DFT results

## Mg4VPd15 (space group P4/mmm)
DFT-r2SCAN results
mean Bader charge (Mg): 1.62 e
mean Bader charge (V): 1.30 e
mean Bader charge (Pd): -0.52 e

## V4Mo3Rh (space group P4/mmm)
DFT-r2SCAN results
volume: 14.2 Å³/atom

## monoclinic Y2MoO6
DFT-r2SCAN results
elastic constant (C44): 53.2 GPa
elastic constant (C55): 66.9 GPa
elastic constant (C66): 38.6 GPa
elastic constant (C15): 21.4 GPa
elastic constant (C25): 3.6 GPa
elastic constant (C35): 7.0 GPa

## CoTaO3 (space group R-3)
DFT-HSE06 results
magnetic moment: 0.40 μB/atom

## tetradymite-type Sb2SeTe2 (space group R-3m), praseodymium substitutional on antimony, in the growth limit that most favours this defect
r2SCAN+rVV10 with HSE06 band edges results
formation energy with Fermi level at valence band top (charge 0): 0.89 eV

## (NH4)2PtBr6 (space group #225)
r2SCAN+rVV10 results
volume: 15.9 Å³/atom

## a-La18.18Si18.18O63.64, C_O center
DFT-HSE06 results
remark: this method failed its lab check; a learned potential made the glass
standard deviation over sites of the transition level above valence band (+2/+1): 0.54 eV
standard deviation over sites of the transition level above valence band (+1/0): 0.39 eV
standard deviation over sites of the transition level above valence band (0/-1): 0.69 eV
standard deviation over sites of the transition level above valence band (-1/-2): 0.40 eV
standard deviation over sites of the transition level above valence band (+1/-1): 0.31 eV
standard deviation over sites of the transition level above valence band (0/-2): 0.51 eV

## HfV4O6 (space group #162)
PBEsol+DMFT at 600 K results
magnetic ions' share of the states at the poorer edge of the gap by DMFT, taken as 0 if there is no gap or a wide band sets it: 73 %

## CaScB3O7 (space group #4)
DD-r2SCANH results
excess of the least direct gap over the band gap by DD-r2SCANH: 0.10 eV

## Sr5(BO3)3Br (space group #20)
r2SCAN shifted to the HSE06 gap results
refractive index at long wavelengths: 1.71
electronic permittivity: 2.94
refractive index at 589 nm: 1.73
birefringence at long wavelengths: 0.011
birefringence at 589 nm: 0.011
Abbe number: 57

## ordered NiSe0.5S0.5 (space group #35)
DFT-r2SCAN results
daylight through a 10 nm film: 49 %
width of hyperbolic range: 0.00 eV
mean interband ε2 from 800 to 2500 nm: 26

## SmAg2Ge2 (space group #139), biaxially strained by +1% in the (001) plane
DFT-PBEsol results
magnetic moment: 1.14 μB/atom

## RbNdS2 (space group #166)
G0W0 from r2SCAN, before the exciton results
remark: 4f levels left out
computed band gap by G0W0, before the exciton: 4.00 eV

## La3RuTl (space group #176)
DFT-r2SCAN results
absorption of a small sphere in water (400 to 700 nm): 15 μm²/μm³
absorption of a small sphere in water (700 to 1350 nm): 4.3 μm²/μm³

## KLiCrCl6 (space group C2)
r2SCAN+U+rVV10 results
other spins edge below the valence band top: 0.12 eV
other spins edge above the conduction band bottom: 2.68 eV

## BaPd3 (space group #166)
DFT-r2SCAN results
resistivity times mean free path along worst axis: 39.5 ×10⁻¹⁶ Ω m²
spin polarisation of current: -10 %

## antiperovskite Sr3SbN (space group #221)
r2SCAN+SOC results
remark: The undoped crystal's own electrons and holes change the coefficient by 10 μV/K or more up to 10¹⁸ per cm³ at 600 K and up to 10¹⁹ at 900 K, and the second set's often at heavier doping and lower temperature too. Those values, of which some even have their sign reversed, hang on the gap, and on giving electrons and holes the same relaxation time. r2SCAN usually makes a gap too narrow. HSE06 gives these bands a gap of 0.86 eV
undoped Seebeck coefficient (300 K): -138 μV/K
undoped Seebeck coefficient (600 K): -108 μV/K
undoped Seebeck coefficient (900 K): -92 μV/K

## Ba5Bi6 (space group Fdd2)
r2SCAN+rVV10 results
density: 6.88 g/cm³
energy above competing phases: 77 meV/atom
cohesive energy: 3.36 eV/atom

## CrCmO4 (space group #98)
r2SCAN+U results
net moment: 8 μB per formula unit
magnetisation: 1.11 T

## Ta4N5 (space group I4/m), at 300 K
DFT-r2SCAN results
remark: metallic, and in good metals electrons carry most of the heat; the lattice part leaves out scattering by electrons, so may be too high
electronic thermal conductivity by Wiedemann Franz at 300 K: 9.4 W/(m K)
lattice thermal conductivity: 17 W/(m K)
isotopically pure lattice thermal conductivity: 17 W/(m K)
lattice thermal conductivity in 100 nm grains: 9.5 W/(m K)
lattice thermal diffusivity: 6.3 mm²/s
isochoric heat capacity: 2.77 MJ/(m³ K)
heat capacity weighted anharmonic linewidth percent of frequency: 0.93

## Ti2VW (space group #216)
DFT-r2SCAN results
magnetic moment: 0.59 μB/atom

## Ni8RhS8 (space group #225)
DFT-r2SCAN results
mean interband ε2 from 800 to 2500 nm: 26

## Sc2GeS4 (space group #62), hole-type charge carriers
HSE06+SOC results
Seebeck coefficient at 300 K (doping 1e+18 per cm³): 426 μV/K
Seebeck coefficient at 300 K (doping 1e+19 per cm³): 236 μV/K
Seebeck coefficient at 300 K (doping 1e+20 per cm³): 88 μV/K

## P-3m1 SrMg2Sb2(10-11) on Fd-3m La2Zr2O7(110)
r2SCAN+rVV10 with HSE06 band edges results
valence offset (film less substrate): 3.72 eV
conduction offset (film less substrate): -0.533 eV